Calculated properties

formula & space group & system & method & remark & result \\
\hline
TlCu2InCl6 & R-3 & - & vdW-DF-cx & - & mean electron effective mass 0.47 m_e \\
GaAl14Si & Amm2 & - & DFT-r2SCAN & - & electrons per atom (filled shells, Si 3p) 2.7; band centre from the Fermi level (filled shells, Si 3p) -4.26 eV \\
CaLaCo4B4 & P4/mmm & - & DFT-r2SCAN & - & resistivity times mean free path along worst axis 21.8 ×10⁻¹⁶ Ω m² \\
TiCrMnAl & F-43m & (110) slab, 4.2 Å film & DFT (LDA) & doubtful & work function 4.14 eV \\
Mg2Hf5O12 & P-1 & (111) slab, against: GaAs & band alignment (HSE06, as a correction to r2SCAN) & - & barrier for electrons from GaAs by HSE06 2.28 eV; barrier for holes from GaAs by HSE06 2.70 eV; limiting barrier from GaAs by HSE06 at the most stable face 2.28 eV \\
InWO & P-1 & - & r2SCAN+rVV10 & - & formation energy -1.00 eV/atom \\
BeCdSn2P4 & I-4 & - & DFT-r2SCAN & - & density 4.44 g/cm³; energy above competing phases 28 meV/atom; cohesive energy 3.33 eV/atom \\
FeCoB2 & Pmc2_1 & - & DFT-r2SCAN & - & volume 7.8 Å³/atom \\
In2O3 (indium sesquioxide) & Pbcn & - & DFT-r2SCAN & - & field gradient Vzz (In) 6.24 ×10²¹ V/m²; field gradient's asymmetry (In) 0.47; quadrupole coupling size (In) 116 MHz; highest NQR line (In) 19.1 MHz \\
LaBiO3 & R-3 & - & DFT-r2SCAN & - & electrons per atom (filled shells, La 5d) 1.2; band centre from the valence band top (filled shells, La 5d) -2.52 eV; electrons per atom (filled shells, La 4f) 0.2; band centre from the valence band top (filled shells, La 4f) -1.62 eV; electrons per atom (filled shells, Bi 6s) 1.7; band centre from the valence band top (filled shells, Bi 6s) -8.13 eV \\
Bi2ZnF12 & P-1 & - & r2SCAN+rVV10 & - & exfoliation energy 20.8 meV/Å²; exfoliation energy 34 meV/atom; layer ionisation energy 10.85 eV; layer electron affinity 7.80 eV \\
C10Br8N2 & P21/c & - & DD-r2SCANH & - & theoretical smallest direct gap 4.656 eV \\